Simulation summary

Calculations on cubic Mo3Mg [Pm-3n, #223] with HSE06 hybrid DFT yield a calculated band gap of 0.00 eV.
Calculations on monoclinic Ba2MnCl6 [P21/c, #14] with HSE06 hybrid DFT yield a calculated band gap of 5.17 eV.